Computed values

| Formula | Symmetry | System | Theory | Mean lattice thermal conductivity in HSE06 at 300 K [W/(m K)] | Lattice thermal conductivity in its worst direction at 300 K by the Boltzmann equation in HSE06 [W/(m K)] | Ratio of the best direction's lattice thermal conductivity to the worst's at 300 K by the Boltzmann equation in HSE06 | Mean width of the phonons, as a share of their frequency, at 300 K by the Boltzmann equation in HSE06 [%] | Share of the lattice thermal conductivity that is tunnelling between modes at 300 K by the Boltzmann equation in HSE06 [%] |
|---|---|---|---|---|---|---|---|---|
| Cs₂Ga₂TaO₅(AsO₄) | P2₁/m | temperature: 300 | Boltzmann equation in the hybrid HSE06 | 1.18 | 1.01 | 1.46 | 4.07 | 31.92 |